Simulation summary

| crystal | symmetry | method | result |
|---|---|---|---|
| ScNb2Zn6 | P6/mmm | PET-OMat-S (machine-learned potential) | unit-cell volume (Z = 1) 145.8 Å³ |
| ScGa2AlN4 | P-42m | PET-OMAD-S (machine-learned potential) | unit-cell volume 94.67 Å³; number of formula units Z 1 |
| CuIr7 | Fm-3m | PBEsol | cell volume (Z = 4) 442.3 Å³ |
| MgC2 | P4_2/mnm | rev-vdW-DF2 | volume of the unit cell 76.44 Å³; number of formula units Z 2 |
| Pd6Al2B | P-62m | r2SCAN | unit cell volume 121.7 Å³; number of atoms in the cell 9; volume per atom 13.52 Å³ |
| AlIrAgCu | P3m1 | PBEsol | volume of the unit cell (4 atoms) 56.67 Å³; volume per atom 14.17 Å³ |
| Ti2Fe2Rh2SiAl | P-4m2 | r2SCAN | volume of the conventional unit cell 102.8 Å³; number of formula units Z 1 |
| HfSb | P2_13 | r2SCAN | volume of the conventional unit cell 176.6 Å³; number of atoms in the cell 8 |
| Bi2ZrO5 | Cmc21 | HSE06 | unit cell volume 554.4 Å³; number of formula units Z 4; volume per atom 17.33 Å³ |
| InGa4P4As | Cm | PBEsol | conventional cell volume (20 atoms) 431.3 Å³ |
| Sr3Zn | P4/mmm | PBEsol | volume of the unit cell (4 atoms) 157.5 Å³ |
| CrPt4PdP | P4/mmm | PBEsol | unit-cell volume (Z = 1) 102.9 Å³; volume per atom 14.69 Å³ |